ordered Na0.5Li0.5Br in I-42d, no. 122; r2SCAN+rVV10 shifted to the HSE06 gap; n∞ 1.60; electronic contribution to the dielectric constant 2.58; real part of the complex refractive index at 589 nm 1.63; long-wavelength refractive-index anisotropy 0.002; optical birefringence at 589 nm 0.002; Abbe number Vd 37
Na2MnCr2Se6 in C2/m; r2SCAN shifted to the HSE06 gap; n∞ 3.33; electronic contribution to the dielectric constant 11.1; real part of the complex refractive index at 589 nm 3.28; long-wavelength refractive-index anisotropy 0.734; optical birefringence at 589 nm 0.576; direct absorption edge (α = 1 μm⁻¹) 0.70 eV
RbNa2RhH6 in P-3m1, no. 164; r2SCAN shifted to the HSE06 gap; n∞ 1.70; electronic contribution to the dielectric constant 2.87; real part of the complex refractive index at 589 nm 1.75; long-wavelength refractive-index anisotropy 0.025; optical birefringence at 589 nm 0.023; Abbe number Vd 18
Na3Nd2YS6 in C2/m, no. 12; r2SCAN shifted to the HSE06 gap; n∞ 2.22; electronic contribution to the dielectric constant 4.95; real part of the complex refractive index at 589 nm 2.34; long-wavelength refractive-index anisotropy 0.118; optical birefringence at 589 nm 0.146; Abbe number Vd 14
(HBr)2(Se2Br2) in P1, no. 1; r2SCAN+rVV10 shifted to the HSE06 gap; n∞ 2.23; electronic contribution to the dielectric constant 4.98; real part of the complex refractive index at 589 nm 2.77; long-wavelength refractive-index anisotropy 0.458; optical birefringence at 589 nm 1.254; direct absorption edge (α = 1 μm⁻¹) 2.21 eV
Cs2ReF7 in C2/c, no. 15; r2SCAN shifted to the HSE06 gap; n∞ 1.56; electronic contribution to the dielectric constant 2.44; real part of the complex refractive index at 589 nm 1.58; long-wavelength refractive-index anisotropy 0.032; optical birefringence at 589 nm 0.034; Abbe number Vd 65
NaAg2PuBr6 in R-3; r2SCAN+rVV10 shifted to the HSE06 gap; n∞ 1.86; electronic contribution to the dielectric constant 3.45; real part of the complex refractive index at 589 nm 1.89; long-wavelength refractive-index anisotropy 0.021; optical birefringence at 589 nm 0.025; Abbe number Vd 35
Na2Mn2Br7 in C2/m, no. 12; r2SCAN+U+rVV10 shifted to the HSE06 gap; n∞ 2.43; electronic contribution to the dielectric constant 5.92; long-wavelength refractive-index anisotropy 1.172; optical birefringence at 589 nm 0.523; direct absorption edge (α = 1 μm⁻¹) 0.90 eV
Cs3AgSe in P21/m; r2SCAN+rVV10 shifted to the HSE06 gap; n∞ 3.51; electronic contribution to the dielectric constant 12.3; real part of the complex refractive index at 589 nm 1.95; long-wavelength refractive-index anisotropy 2.218; optical birefringence at 589 nm 1.428; direct absorption edge (α = 1 μm⁻¹) 0.37 eV
K2CuVCl6 in C2, no. 5; r2SCAN+U+rVV10 shifted to the HSE06 gap; n∞ 2.00; electronic contribution to the dielectric constant 3.98; real part of the complex refractive index at 589 nm 2.57; long-wavelength refractive-index anisotropy 0.348; optical birefringence at 589 nm 1.446; direct absorption edge (α = 1 μm⁻¹) 2.01 eV
AgAl(SeO3)2 in Pna2_1, no. 33; r2SCAN shifted to the HSE06 gap; n∞ 1.90; electronic contribution to the dielectric constant 3.63; real part of the complex refractive index at 589 nm 1.94; long-wavelength refractive-index anisotropy 0.071; optical birefringence at 589 nm 0.079; Abbe number Vd 35
KMg4As3 in R-3m; r2SCAN+rVV10 shifted to the HSE06 gap; n∞ 2.66; electronic contribution to the dielectric constant 7.06; real part of the complex refractive index at 589 nm 2.97; long-wavelength refractive-index anisotropy 0.041; optical birefringence at 589 nm 0.130; direct absorption edge (α = 1 μm⁻¹) 1.96 eV
RbLuO2 in P6_3/mmc, no. 194; r2SCAN shifted to the HSE06 gap; n∞ 1.86; electronic contribution to the dielectric constant 3.46; real part of the complex refractive index at 589 nm 1.89; long-wavelength refractive-index anisotropy 0.053; optical birefringence at 589 nm 0.056; Abbe number Vd 43
Ca7MnN6 in Pbcn, no. 60; r2SCAN shifted to the HSE06 gap; n∞ 2.61; electronic contribution to the dielectric constant 6.79; real part of the complex refractive index at 589 nm 2.50; long-wavelength refractive-index anisotropy 0.154; optical birefringence at 589 nm 0.169; direct absorption edge (α = 1 μm⁻¹) 1.38 eV
Li2UF6 in P-31m, no. 162; r2SCAN+U shifted to the HSE06 gap; n∞ 1.54; electronic contribution to the dielectric constant 2.36; real part of the complex refractive index at 589 nm 1.55; long-wavelength refractive-index anisotropy 0.010; optical birefringence at 589 nm 0.011; Abbe number Vd 70
KTl2BS3 in P21/m; r2SCAN+rVV10 shifted to the HSE06 gap; n∞ 2.54; electronic contribution to the dielectric constant 6.44; real part of the complex refractive index at 589 nm 2.83; long-wavelength refractive-index anisotropy 0.363; optical birefringence at 589 nm 0.620; direct absorption edge (α = 1 μm⁻¹) 2.43 eV